DFT results

Q: What does revPBE+D3 give for orthorhombic AlO(OH) [Pmn2$_{1}$]?
A: The cell volume (8 atoms) is 56.80 Å³.